Calculated properties

Al3Fe2Ir in P4/mmm by PBEsol+DMFT -> electronic specific heat coefficient Cel/T 27.330 mJ/(mol K²)
(100) NiRh3 surface in I4/mmm, thickness t = 5.6 Å by PBEsol+DMFT -> electronic specific heat coefficient Cel/T 31.544 mJ/(mol K²)
Al12CoPt3 in P4/mmm by PBEsol+DMFT -> electronic specific heat coefficient Cel/T 20.78 mJ/(mol K²)
AgAl3Co2 in P4/mmm by PBEsol+DMFT -> electronic specific heat coefficient Cel/T 10.572 mJ/(mol K²)
BFe2 in I4/mcm, (001)-plane biaxial strain: -2.4% by PBEsol+DMFT -> electronic specific heat coefficient Cel/T 24.954 mJ/(mol K²) [experiment: unstrained BFe2 (I4/mcm): Sommerfeld coefficient = 10.641 mJ/(mol K²)]
C2Fe2La in I4/mmm, (001)-plane biaxial strain: +4.5% by PBEsol+DMFT -> electronic specific heat coefficient Cel/T 7.195 mJ/(mol K²)
CrN in P63mc by PBEsol+DMFT -> electronic specific heat coefficient Cel/T 3.904 mJ/(mol K²)
(100) BCoNSc surface in P4/nmm, thickness t = 8.2 Å by PBEsol+DMFT -> electronic specific heat coefficient Cel/T 5.620 mJ/(mol K²)
Co3Pt2 in P-3m1, (0001)-plane biaxial strain: +1.5% by PBEsol+DMFT -> electronic specific heat coefficient Cel/T 96.90 mJ/(mol K²)
Fe5GaV4 in P4/mmm by PBEsol+DMFT -> electronic specific heat coefficient Cel/T 82.12 mJ/(mol K²)
IrMgRuSn in F-43m by PBEsol+DMFT -> electronic specific heat coefficient Cel/T 3.060 mJ/(mol K²)
NiTe in R3m, (11-20) surface, 5.2 Å film by PBEsol+DMFT -> electronic specific heat coefficient Cel/T 5.046 mJ/(mol K²)
β-CoGa by PBEsol+DMFT -> electronic specific heat coefficient Cel/T 3.806 mJ/(mol K²)
Al3CNi8 in P422 by PBEsol+DMFT -> electronic specific heat coefficient Cel/T 24.67 mJ/(mol K²)
C2NbW in Amm2 by PBEsol+DMFT -> electronic specific heat coefficient Cel/T 7.068 mJ/(mol K²)
NiPPd in P-62m by PBEsol+DMFT -> electronic specific heat coefficient Cel/T 4.839 mJ/(mol K²)